DFT results

r2SCAN gives NaIn2AlF6 in Fm-3m, no. 225 a bulk modulus of 52 GPa.